zircon-type ZrSiO4, N atom occupying an O lattice site neighboring a P atom occupying a Si lattice site by r2SCAN → transition level above valence band (+2/+1) -0.01 eV, transition level above valence band (+1/0) 0.92 eV, transition level above valence band (0/-2) 5.20 eV
Sr2PdIn3 (space group Cm) by PBEsol (remark: without LO-TO splitting) → highest zone-center phonon frequency 149 cm⁻¹